## tetragonal MgCdGe2As4 [I-4], Mg monovacancy
r2SCAN+rVV10 with HSE06 band edges results
charge-state transition level (-1/-2) referenced to the VBM: 0.24 eV
charge-state transition level (-1/-2) under the CBM: 0.87 eV

## tetragonal Ag2AlBS4 [I-4], S antisite on the Al site
HSE06 results
remark: further charges may be stable
charge-state transition level (+2/+1) referenced to the VBM: 0.02 eV
charge-state transition level (+2/+1) under the CBM: 3.21 eV
charge-state transition level (+1/0) referenced to the VBM: 0.20 eV
charge-state transition level (+1/0) under the CBM: 3.03 eV
charge-state transition level (0/-1) referenced to the VBM: 0.86 eV
charge-state transition level (0/-1) under the CBM: 2.37 eV

## trigonal aluminium arsenate (AlAsO4) [P3121], F on the O site, Wyckoff position 6c at (0.11, 0.7, 0.28)
HSE06 results
charge-state transition level (+1/0) referenced to the VBM: 3.57 eV
charge-state transition level (+1/0) under the CBM: 2.72 eV
charge-state transition level (0/-1) referenced to the VBM: 3.76 eV
charge-state transition level (0/-1) under the CBM: 2.52 eV

## tetragonal Ag2CdSiTe4 [I-42m], Te monovacancy
r2SCAN+rVV10 with HSE06 band edges results
charge-state transition level (-1/-2) referenced to the VBM: 0.91 eV
charge-state transition level (-1/-2) under the CBM: 0.20 eV

## aluminum nitride (AlN), Be–S defect pair (Be_Al–S_N)
PBE0 results
remark: at or just beyond a band edge in HSE06
charge-state transition level (0/-1) referenced to the VBM: 6.15 eV
charge-state transition level (0/-1) under the CBM: 0.18 eV

## GaAl3N4 [Cm], N on Al's site, site 2a at 0.5 0 0.5
HSE06 results
remark: further charges may be stable
charge-state transition level (+2/+1) referenced to the VBM: 1.16 eV
charge-state transition level (+2/+1) under the CBM: 3.73 eV
charge-state transition level (+1/0) referenced to the VBM: 2.16 eV
charge-state transition level (+1/0) under the CBM: 2.73 eV
charge-state transition level (0/-1) referenced to the VBM: 2.78 eV
charge-state transition level (0/-1) under the CBM: 2.11 eV

## orthorhombic La2WO6 [Pmn21], Ni on the W site, site multiplicity 4, Wyckoff letter b, coordinates 0.17, 0.73, 0.99
r2SCAN with HSE06 band edges results
remark: further charges may be stable
charge-state transition level (-2/-3) referenced to the VBM: 2.68 eV
charge-state transition level (-2/-3) under the CBM: 1.66 eV
charge-state transition level (-3/-4) referenced to the VBM: 3.23 eV
charge-state transition level (-3/-4) under the CBM: 1.11 eV

## triclinic Ag2VO2(AsO4) [P-1], N on the O site, Wyckoff 2i, at 0.4 0.62 0.31 in direct coordinates
HSE06 results
charge-state transition level (+1/0) referenced to the VBM: 0.49 eV
charge-state transition level (+1/0) under the CBM: 2.42 eV
charge-state transition level (0/-1) referenced to the VBM: 1.45 eV
charge-state transition level (0/-1) under the CBM: 1.46 eV

## 2H-WS2 [P63/mmc], N on S's site next to a vacancy of S
HSE06 results
charge-state transition level (+1/0) referenced to the VBM: 0.36 eV
charge-state transition level (+1/0) under the CBM: 1.15 eV
charge-state transition level (0/-1) referenced to the VBM: 0.53 eV
charge-state transition level (0/-1) under the CBM: 0.97 eV

## monoclinic strontium aluminum fluoride (SrAlF5) [P21/c], interstitial F
HSE06 results
charge-state transition level (+1/0) referenced to the VBM: 0.40 eV
charge-state transition level (+1/0) under the CBM: 9.42 eV
charge-state transition level (0/-1) referenced to the VBM: 2.93 eV
charge-state transition level (0/-1) under the CBM: 6.89 eV

## rhombohedral TlNdS2 [R-3m], interstitial S
r2SCAN+rVV10 with HSE06 band edges results
remark: further charges may be stable; 4f levels left out
charge-state transition level (0/-2) referenced to the VBM: 1.17 eV
charge-state transition level (0/-2) under the CBM: 0.99 eV

## rhombohedral potassium hexafluoroarsenate (KAsF6) [R-3m], S on the F site
HSE06 results
remark: further charges may be stable
charge-state transition level (+3/+2) referenced to the VBM: 1.93 eV
charge-state transition level (+3/+2) under the CBM: 6.03 eV
charge-state transition level (+2/+1) referenced to the VBM: 2.04 eV
charge-state transition level (+2/+1) under the CBM: 5.92 eV
charge-state transition level (+1/0) referenced to the VBM: 3.38 eV
charge-state transition level (+1/0) under the CBM: 4.58 eV

## rock-salt CaS [Fm-3m], interstitial S
r2SCAN with HSE06 band edges results
charge-state transition level (+1/0) referenced to the VBM: 0.47 eV
charge-state transition level (+1/0) under the CBM: 2.95 eV

## Mg4HgS5 [R3m], S vacancy, site 3a at 0 0 0.95
r2SCAN with HSE06 band edges results
remark: further charges may be stable
charge-state transition level (+2/0) referenced to the VBM: 0.55 eV
charge-state transition level (+2/0) under the CBM: 1.73 eV
charge-state transition level (0/-2) referenced to the VBM: 1.99 eV
charge-state transition level (0/-2) under the CBM: 0.29 eV

## monoclinic Al4SnSe7 [Pc], Se antisite on the Sn site
r2SCAN+rVV10 with HSE06 band edges results
charge-state transition level (-1/-2) referenced to the VBM: 1.45 eV
charge-state transition level (-1/-2) under the CBM: 1.76 eV
charge-state transition level (-2/-4) referenced to the VBM: 2.50 eV
charge-state transition level (-2/-4) under the CBM: 0.71 eV

## wurtzite-stannite Cu2ZnGeS4 [Pmn21], Ge vacancy
r2SCAN with HSE06 band edges results
charge-state transition level (+2/+1) referenced to the VBM: 0.17 eV
charge-state transition level (+2/+1) under the CBM: 1.60 eV
charge-state transition level (-2/-3) referenced to the VBM: 1.72 eV
charge-state transition level (-2/-3) under the CBM: 0.05 eV

## orthorhombic La3GaO6 [Cmc21], interstitial La
DD-RSH-CAM results
remark: further charges may be stable
charge-state transition level (+3/+1) referenced to the VBM: 4.07 eV
charge-state transition level (+3/+1) under the CBM: 2.67 eV

## monoclinic Ga4SiO8 [C2/m], Ga antisite on the Si site
r2SCAN with HSE06 band edges results
remark: further charges may be stable
charge-state transition level (0/-1) referenced to the VBM: 1.26 eV
charge-state transition level (0/-1) under the CBM: 3.33 eV

## rutile stannic oxide, Sn monovacancy
PBE0 results
remark: v_Sn(-4) may not be converged; v_Sn can rearrange into a lower defect
charge-state transition level (-3/-4) referenced to the VBM: 2.85 eV

## sphene (calcium titanium silicate) [C2/c], Si antisite on the Ti site
r2SCAN with HSE06 band edges results
charge-state transition level (+1/0) referenced to the VBM: 1.43 eV
charge-state transition level (+1/0) under the CBM: 3.26 eV

## monoclinic HfO2 [P21/c], Al on Hf's site next to a vacancy of O
r²SCAN results
remark: at or just beyond a band edge in HSE06
charge-state transition level (-2/-3) referenced to the VBM: 4.94 eV

## wurtz-stannite CCdTS, Dy on the Cd site
r2SCAN with HSE06 band edges results
remark: 4f levels left out
charge-state transition level (+1/0) referenced to the VBM: 1.12 eV
charge-state transition level (+1/0) under the CBM: 0.01 eV

## orthorhombic SrIn2Se4 [Fddd], In antisite on the Sr site, at (0.12, 0.37, 0.12), Wyckoff 16f
r2SCAN+rVV10 with HSE06 band edges results
remark: further charges may be stable
charge-state transition level (+1/0) referenced to the VBM: 0.91 eV
charge-state transition level (+1/0) under the CBM: 1.64 eV
charge-state transition level (0/-1) referenced to the VBM: 1.29 eV
charge-state transition level (0/-1) under the CBM: 1.27 eV

## zinc(II) oxide (ZnO), Sn on the Zn site
PBE0 results
charge-state transition level (+2/+1) referenced to the VBM: 2.70 eV

## AgCd2InS4 [I-42m], In vacancy
r2SCAN+rVV10 with HSE06 band edges results
remark: further charges may be stable
charge-state transition level (+3/+2) referenced to the VBM: 0.07 eV
charge-state transition level (+3/+2) under the CBM: 1.70 eV
charge-state transition level (+2/+1) referenced to the VBM: 0.31 eV
charge-state transition level (+2/+1) under the CBM: 1.45 eV
charge-state transition level (+1/0) referenced to the VBM: 0.59 eV
charge-state transition level (+1/0) under the CBM: 1.17 eV

## kesterite Ag2ZnGeS4 [I-4], Zn vacancy
r2SCAN with HSE06 band edges results
charge-state transition level (+2/0) referenced to the VBM: 0.23 eV
charge-state transition level (+2/0) under the CBM: 1.92 eV

## LiTiF5 [C2/c], interstitial H
r2SCAN with HSE06 band edges results
charge-state transition level (+1/0) referenced to the VBM: 5.28 eV
charge-state transition level (0/-1) referenced to the VBM: 6.23 eV

## wurtzite InN [P63mc], In on N's site
r2SCAN with HSE06 band edges results
remark: further charges may be stable
charge-state transition level (+1/0) referenced to the VBM: 0.67 eV
charge-state transition level (+1/0) under the CBM: 0.00 eV

## chalcopyrite magnesium germanium arsenide, Ge antisite on the As site
DD-RSH-CAM results
charge-state transition level (+1/0) referenced to the VBM: 0.11 eV
charge-state transition level (+1/0) under the CBM: 1.61 eV
charge-state transition level (0/-1) referenced to the VBM: 0.77 eV
charge-state transition level (0/-1) under the CBM: 0.95 eV

## monoclinic Ag2Al2Se3S [C2], Se antisite on the Al site
HSE06 results
remark: further charges may be stable
charge-state transition level (+1/0) referenced to the VBM: 0.76 eV
charge-state transition level (+1/0) under the CBM: 1.74 eV
charge-state transition level (0/-1) referenced to the VBM: 1.18 eV
charge-state transition level (0/-1) under the CBM: 1.32 eV
charge-state transition level (-1/-3) referenced to the VBM: 2.35 eV
charge-state transition level (-1/-3) under the CBM: 0.15 eV

## monoclinic Ac3Si2S8I [C2/c], Mg on the Ac site, at (0.2, 0.38, 0.68), Wyckoff 8f
r2SCAN+rVV10 with HSE06 band edges results
charge-state transition level (+1/0) referenced to the VBM: 0.93 eV
charge-state transition level (+1/0) under the CBM: 3.07 eV
charge-state transition level (0/-1) referenced to the VBM: 1.08 eV
charge-state transition level (0/-1) under the CBM: 2.93 eV

## triclinic Zr2ON2 [P1], Co on the Zr site, on the 1a site, fractional coordinates 0.53, 0.27, 0.33
r2SCAN with HSE06 band edges results
charge-state transition level (-1/-2) referenced to the VBM: 1.50 eV
charge-state transition level (-1/-2) under the CBM: 1.15 eV
charge-state transition level (-2/-3) referenced to the VBM: 2.42 eV
charge-state transition level (-2/-3) under the CBM: 0.23 eV